First-principles data

* Mg2Ir2Al [Immm]: r2SCAN meta-GGA intensity reflection coefficient at 450 nm 51 %, intensity reflection coefficient at 550 nm 55 %, intensity reflection coefficient at 633 nm 56 %, intensity reflection coefficient at 650 nm 55 %
* Y4InSi3 [Pmm2]: r2SCAN meta-GGA intensity reflection coefficient at 450 nm 42 %, intensity reflection coefficient at 550 nm 43 %, intensity reflection coefficient at 633 nm 40 %, intensity reflection coefficient at 650 nm 40 %
* La4Mg [R-3m]: r2SCAN meta-GGA intensity reflection coefficient at 450 nm 70 %, intensity reflection coefficient at 550 nm 71 %, intensity reflection coefficient at 633 nm 72 %, intensity reflection coefficient at 650 nm 72 %
* Mg$_{14}$NiSn [P$\bar{6}$m2, hexagonal]: r2SCAN meta-GGA intensity reflection coefficient at 450 nm 85 %, intensity reflection coefficient at 550 nm 83 %, intensity reflection coefficient at 633 nm 82 %, intensity reflection coefficient at 650 nm 82 %
* Zr3Ni2 [Immm]: r2SCAN meta-GGA intensity reflection coefficient at 450 nm 53 %, intensity reflection coefficient at 550 nm 58 %, intensity reflection coefficient at 633 nm 61 %, intensity reflection coefficient at 650 nm 61 %
* Co3IrSe8 [C2/m]: r2SCAN+rVV10 intensity reflection coefficient at 450 nm 47 %, intensity reflection coefficient at 550 nm 48 %, intensity reflection coefficient at 633 nm 47 %, intensity reflection coefficient at 650 nm 46 %
* BaPt$_3$Al$_5$ [Cmcm, orthorhombic]: r2SCAN meta-GGA intensity reflection coefficient at 450 nm 40 %, intensity reflection coefficient at 550 nm 52 %, intensity reflection coefficient at 633 nm 66 %, intensity reflection coefficient at 650 nm 67 %
* Sr$_2$Au$_4$In$_2$Al [I4/mmm, tetragonal]: r2SCAN meta-GGA intensity reflection coefficient at 450 nm 58 %, intensity reflection coefficient at 550 nm 63 %, intensity reflection coefficient at 633 nm 72 %, intensity reflection coefficient at 650 nm 72 %
* Mg$_2$Pt$_9$Zn [P4/mmm, tetragonal]: r2SCAN meta-GGA intensity reflection coefficient at 450 nm 65 %, intensity reflection coefficient at 550 nm 66 %, intensity reflection coefficient at 633 nm 63 %, intensity reflection coefficient at 650 nm 64 %
* Sc3Ir2PdAl3 [P-62m]: r2SCAN meta-GGA intensity reflection coefficient at 450 nm 55 %, intensity reflection coefficient at 550 nm 54 %, intensity reflection coefficient at 633 nm 54 %, intensity reflection coefficient at 650 nm 54 %
* G-phase Mg$_6$Ni$_{16}$Si$_7$: r2SCAN meta-GGA intensity reflection coefficient at 450 nm 50 %, intensity reflection coefficient at 550 nm 59 %, intensity reflection coefficient at 633 nm 64 %, intensity reflection coefficient at 650 nm 65 %
* LiLaTl2 [Fm-3m]: r2SCAN meta-GGA intensity reflection coefficient at 450 nm 62 %, intensity reflection coefficient at 550 nm 57 %, intensity reflection coefficient at 633 nm 63 %, intensity reflection coefficient at 650 nm 64 %
* RbPdTe [C2/m, monoclinic]: r2SCAN+rVV10 intensity reflection coefficient at 450 nm 19 %, intensity reflection coefficient at 550 nm 15 %, intensity reflection coefficient at 633 nm 28 %, intensity reflection coefficient at 650 nm 31 %
* Pd$_4$Au$_3$Sn [I4/mmm, tetragonal]: r2SCAN meta-GGA intensity reflection coefficient at 450 nm 52 %, intensity reflection coefficient at 550 nm 58 %, intensity reflection coefficient at 633 nm 60 %, intensity reflection coefficient at 650 nm 60 %
* VCo7 [P-6m2]: r2SCAN meta-GGA intensity reflection coefficient at 450 nm 70 %, intensity reflection coefficient at 550 nm 66 %, intensity reflection coefficient at 633 nm 66 %, intensity reflection coefficient at 650 nm 66 %
* Nb3CrRu2 [Cmmm]: r2SCAN meta-GGA intensity reflection coefficient at 450 nm 58 %, intensity reflection coefficient at 550 nm 62 %, intensity reflection coefficient at 633 nm 63 %, intensity reflection coefficient at 650 nm 63 %
* Pd2SbTe2 [C2/m]: r2SCAN meta-GGA intensity reflection coefficient at 450 nm 64 %, intensity reflection coefficient at 550 nm 67 %, intensity reflection coefficient at 633 nm 68 %, intensity reflection coefficient at 650 nm 68 %
* Re$_3$Pd [P6$_3$/mmc, hexagonal]: r2SCAN meta-GGA intensity reflection coefficient at 450 nm 60 %, intensity reflection coefficient at 550 nm 61 %, intensity reflection coefficient at 633 nm 58 %, intensity reflection coefficient at 650 nm 58 %
* Hf$_2$Pt [I4/mmm, tetragonal]: r2SCAN meta-GGA intensity reflection coefficient at 450 nm 51 %, intensity reflection coefficient at 550 nm 56 %, intensity reflection coefficient at 633 nm 58 %, intensity reflection coefficient at 650 nm 57 %
* TmCuPb [P6$_3$mc, hexagonal]: r2SCAN meta-GGA intensity reflection coefficient at 450 nm 51 %, intensity reflection coefficient at 550 nm 58 %, intensity reflection coefficient at 633 nm 59 %, intensity reflection coefficient at 650 nm 58 %
* Y$_3$CoGa$_5$ [P$\bar{6}$2m, hexagonal]: r2SCAN meta-GGA intensity reflection coefficient at 450 nm 50 %, intensity reflection coefficient at 550 nm 51 %, intensity reflection coefficient at 633 nm 56 %, intensity reflection coefficient at 650 nm 55 %
* CaSb$_2$P [P4mm, tetragonal]: r2SCAN+rVV10 intensity reflection coefficient at 450 nm 45 %, intensity reflection coefficient at 550 nm 40 %, intensity reflection coefficient at 633 nm 36 %, intensity reflection coefficient at 650 nm 38 %
* Hf$_2$As$_2$TeS [Imm2, orthorhombic]: r2SCAN meta-GGA intensity reflection coefficient at 450 nm 41 %, intensity reflection coefficient at 550 nm 41 %, intensity reflection coefficient at 633 nm 42 %, intensity reflection coefficient at 650 nm 42 %
* VMoC [P3m1, trigonal]: r2SCAN meta-GGA intensity reflection coefficient at 450 nm 56 %, intensity reflection coefficient at 550 nm 54 %, intensity reflection coefficient at 633 nm 53 %, intensity reflection coefficient at 650 nm 54 %
* ordered Hf$_{0.5}$Zr$_{0.5}$Nb [Cmm2, orthorhombic]: r2SCAN meta-GGA intensity reflection coefficient at 450 nm 47 %, intensity reflection coefficient at 550 nm 52 %, intensity reflection coefficient at 633 nm 65 %, intensity reflection coefficient at 650 nm 67 %
* Hf3NbPd2 [P4/mmm]: r2SCAN meta-GGA intensity reflection coefficient at 450 nm 42 %, intensity reflection coefficient at 550 nm 57 %, intensity reflection coefficient at 633 nm 64 %, intensity reflection coefficient at 650 nm 66 %
* Pd$_5$SbSe [P4/mmm, tetragonal]: r2SCAN meta-GGA intensity reflection coefficient at 450 nm 49 %, intensity reflection coefficient at 550 nm 51 %, intensity reflection coefficient at 633 nm 54 %, intensity reflection coefficient at 650 nm 55 %
* TiPt$_8$ [I4/mmm, tetragonal]: r2SCAN meta-GGA intensity reflection coefficient at 450 nm 71 %, intensity reflection coefficient at 550 nm 66 %, intensity reflection coefficient at 633 nm 65 %, intensity reflection coefficient at 650 nm 66 %
* ScPd14Ga [P4/mmm]: r2SCAN meta-GGA intensity reflection coefficient at 450 nm 59 %, intensity reflection coefficient at 550 nm 60 %, intensity reflection coefficient at 633 nm 65 %, intensity reflection coefficient at 650 nm 66 %
* Ca$_2$PtGe$_2$Si [Fmmm, orthorhombic]: r2SCAN meta-GGA intensity reflection coefficient at 450 nm 43 %, intensity reflection coefficient at 550 nm 43 %, intensity reflection coefficient at 633 nm 37 %, intensity reflection coefficient at 650 nm 36 %
* Zn$_2$Al [I4/mmm, tetragonal]: r2SCAN meta-GGA intensity reflection coefficient at 450 nm 84 %, intensity reflection coefficient at 550 nm 74 %, intensity reflection coefficient at 633 nm 82 %, intensity reflection coefficient at 650 nm 86 %
* HfNiC [P$\bar{6}$2m, hexagonal]: r2SCAN meta-GGA intensity reflection coefficient at 450 nm 40 %, intensity reflection coefficient at 550 nm 46 %, intensity reflection coefficient at 633 nm 42 %, intensity reflection coefficient at 650 nm 43 %